First-principles data

1. Cs3 Li1 O16 Ti7 (P1), missing lithium atom (V_Li): r2SCAN with HSE06 band edges (remark: further charges may be stable) number of unpaired spins in charge state +3 0.00, number of unpaired spins in charge state 0 1, number of unpaired spins in charge state -1 0.00
2. O3 Rh2 (Pbcn), substitutional carbon impurity at the oxygen site (C_O), site 4c at 0 0.55 0.25: r2SCAN with HSE06 band edges (remark: further charges may be stable) number of unpaired spins in charge state 0 0.00, number of unpaired spins in charge state -1 1, number of unpaired spins in charge state -2 0.00
3. quartz-type BAsO₄, substitutional silicon impurity at the arsenic site (Si_As): r2SCAN with HSE06 band edges (remark: further charges may be stable) number of unpaired spins in charge state 0 1, number of unpaired spins in charge state -1 0.00
4. BiGaIr2S6 (P21/m), Ir on Ga's site: r2SCAN with HSE06 band edges (remark: further charges may be stable) number of unpaired spins in charge state +1 1, number of unpaired spins in charge state 0 0.00, number of unpaired spins in charge state -2 0.00, number of unpaired spins in charge state -3 1, number of unpaired spins in charge state -4 0.00
5. O6 Sb1 Sc1 Ti1 (P3̄1c), antimony-on-titanium antisite defect (Sb_Ti): r2SCAN with HSE06 band edges (remark: further charges may be stable) number of unpaired spins in charge state +1 0.00, number of unpaired spins in charge state 0 1
6. In1 O6 Y3 (R3̄), substitutional chlorine impurity at the oxygen site (Cl_O), site 18f at 0.03 0.21 0.4: r2SCAN with HSE06 band edges number of unpaired spins in charge state +1 0.00, number of unpaired spins in charge state 0 1, number of unpaired spins in charge state -1 0.00
7. Ag2 Ca1 O4 (I4₁/a), interstitial oxygen (Oᵢ): r2SCAN with HSE06 band edges number of unpaired spins in charge state +1 1, number of unpaired spins in charge state 0 0.00
8. MoO3 (Pna21), interstitial O: r2SCAN with HSE06 band edges (remark: further charges may be stable) number of unpaired spins in charge state +4 2, number of unpaired spins in charge state +3 1, number of unpaired spins in charge state +1 1, number of unpaired spins in charge state 0 0.00, number of unpaired spins in charge state -2 0.00
9. Cu2 Mg1 S1 Se3 Si1 (Cm), missing magnesium atom (V_Mg): r2SCAN with HSE06 band edges number of unpaired spins in charge state 0 0.00, number of unpaired spins in charge state -1 1, number of unpaired spins in charge state -2 0.00
10. α-GeTe, substitutional aluminum impurity at the germanium site (Al_Ge): r2SCAN+rVV10 with HSE06 band edges number of unpaired spins in charge state +1 0.00, number of unpaired spins in charge state 0 1, number of unpaired spins in charge state -1 0.00
11. AuInS (P21/c), In on Au's site: r2SCAN with HSE06 band edges number of unpaired spins in charge state +2 0.00, number of unpaired spins in charge state +1 1, number of unpaired spins in charge state 0 0.00
12. Cs4 H10 Mg3 (Cmce), interstitial copper (Cuᵢ): r2SCAN with HSE06 band edges (remark: further charges may be stable) number of unpaired spins in charge state +3 0.00, number of unpaired spins in charge state +2 1, number of unpaired spins in charge state +1 0.00, number of unpaired spins in charge state 0 1, number of unpaired spins in charge state -1 0.00
13. brannerite-type ZnV₂O₆, interstitial hydrogen (Hᵢ): r2SCAN with HSE06 band edges number of unpaired spins in charge state +1 0.00, number of unpaired spins in charge state 0 1
14. P2 S6 Te1 (R3), substitutional fluorine impurity at the sulfur site (F_S), site 9b at 0 0.68 0.14: r2SCAN+rVV10 with HSE06 band edges number of unpaired spins in charge state +1 0.00, number of unpaired spins in charge state 0 1, number of unpaired spins in charge state -1 0.00
15. Ag2Mo2O7 (P-1), interstitial H: r2SCAN with HSE06 band edges (remark: further charges may be stable) number of unpaired spins in charge state +1 0.00, number of unpaired spins in charge state 0 1
16. As4 Be2 Ge1 Sn1 (I4̄), substitutional antimony impurity at the germanium site (Sb_Ge): r2SCAN with HSE06 band edges number of unpaired spins in charge state +1 0.00, number of unpaired spins in charge state 0 1
17. C₁₀H₁₂La₂O₁₆ (P2₁/c), substitutional nitrogen impurity at the oxygen site (N_O), site 4e at 0.03 0.7 0.1: r2SCAN+rVV10 with HSE06 band edges number of unpaired spins in charge state +1 0.00, number of unpaired spins in charge state 0 1, number of unpaired spins in charge state -1 0.00
18. chalcopyrite BeSiN₂ (I4̄2d), beryllium-on-silicon antisite defect (Be_Si): r2SCAN with HSE06 band edges number of unpaired spins in charge state +1 1, number of unpaired spins in charge state 0 0.00, number of unpaired spins in charge state -1 1, number of unpaired spins in charge state -2 0.00
19. Ba3ThSe5S2 (Imm2), N on S's site: r2SCAN+rVV10 with HSE06 band edges number of unpaired spins in charge state +1 0.00, number of unpaired spins in charge state 0 1, number of unpaired spins in charge state -1 0.00
20. β-GeSe₂ (P2₁/c), missing selenium atom (V_Se), site 4e at 0.17 0.02 0.19: r2SCAN+rVV10 with HSE06 band edges (remark: further charges may be stable) number of unpaired spins in charge state +2 0.00, number of unpaired spins in charge state 0 0.00, number of unpaired spins in charge state -1 1, number of unpaired spins in charge state -2 0.00
21. Lu1 O4 Y1 (Cm), substitutional chlorine impurity at the oxygen site (Cl_O), site 2a at 0.59 0 0.78: r2SCAN with HSE06 band edges number of unpaired spins in charge state +1 0.00, number of unpaired spins in charge state 0 1, number of unpaired spins in charge state -1 0.00
22. Ba1 Lu2 O4 (Pnma), substitutional cerium impurity at the lutetium site (Ce_Lu), site 4c at 0.07 0.25 0.39: r2SCAN with HSE06 band edges (remark: further charges may be stable) number of unpaired spins in charge state +1 0.00, number of unpaired spins in charge state 0 1
23. Cu3 Se4 V1 (P4̄3m), interstitial vanadium: r2SCAN with HSE06 band edges (remark: further charges may be stable) number of unpaired spins in charge state +2 3, number of unpaired spins in charge state -1 4
24. BaAsSe3 (P21/c), I on Se's site, site 4e at 0.36 0.5 0.27: r2SCAN+rVV10 with HSE06 band edges number of unpaired spins in charge state +1 0.00, number of unpaired spins in charge state 0 1, number of unpaired spins in charge state -1 0.00
25. δ-BiB₃O₆, substitutional nitrogen impurity at the oxygen site (N_O), site 4a at 0.02 0.87 0.73: r2SCAN with HSE06 band edges number of unpaired spins in charge state +1 0.00, number of unpaired spins in charge state 0 1, number of unpaired spins in charge state -1 0.00
26. O3 Sc1 Y1 (P6₃cm), substitutional zirconium impurity at the scandium site (Zr_Sc): r2SCAN with HSE06 band edges number of unpaired spins in charge state +1 0.00, number of unpaired spins in charge state 0 1, number of unpaired spins in charge state -1 0.00
27. O6 Sr1 V2 (C2/m), substitutional silicon impurity at the vanadium site (Si_V): r2SCAN with HSE06 band edges (remark: The perfect crystal gains by a distortion that a defect or a carrier set off in another calculation, so it is probably unstable at 0 K, and these numbers are for the undistorted form) number of unpaired spins in charge state +2 1, number of unpaired spins in charge state +1 0.00, number of unpaired spins in charge state -1 0.00
28. CuAu-ordered In₀.₅Ga₀.₅P (P4̄m2), interstitial gallium (Gaᵢ): r2SCAN with HSE06 band edges (remark: further charges may be stable) number of unpaired spins in charge state +3 0.00, number of unpaired spins in charge state +2 1, number of unpaired spins in charge state +1 0.00
29. BeSnAsP (I212121), As vacancy: r2SCAN with HSE06 band edges number of unpaired spins in charge state +1 0.00, number of unpaired spins in charge state 0 1, number of unpaired spins in charge state -1 0.00
30. alpha-Ga4GeO8 (C2/m), Ga vacancy, site 4i at 0.46 0 0.28: r2SCAN with HSE06 band edges number of unpaired spins in charge state -2 1, number of unpaired spins in charge state -3 0.00
31. Ag2 Ge1 Mg1 S4 (I4̄), magnesium-on-silver antisite defect (Mg_Ag), site 2a at 0 0 0: r2SCAN with HSE06 band edges (remark: further charges may be stable) number of unpaired spins in charge state +1 0.00, number of unpaired spins in charge state 0 1
32. N2 Sr1 Ti1 (P4/nmm), substitutional chromium impurity at the titanium site (Cr_Ti): r2SCAN with HSE06 band edges (remark: further charges may be stable) number of unpaired spins in charge state +2 0.00, number of unpaired spins in charge state +1 1, number of unpaired spins in charge state 0 2